First-principles data

| compound | symmetry | method | result |
|---|---|---|---|
| HfTi3VN5 | Cm | DFT-r2SCAN | cell volume V 196.8 Å³; number of formula units Z 2 |
| KHo(SO4)2·H2O | P21/c | DFT-r2SCAN | cell volume V (60 atoms) 738.6 Å³; volume per atom 12.31 Å³ |
| 15R-ZnS | R3m | Stillinger-Weber (force field) | cell volume V (hexagonal axes) 592.5 Å³; number of formula units Z 15; volume per atom 19.75 Å³ |
| LiHg2TlSeS3 | Cm | DFT-r2SCAN | cell volume V 411.4 Å³; number of atoms in the cell 16 |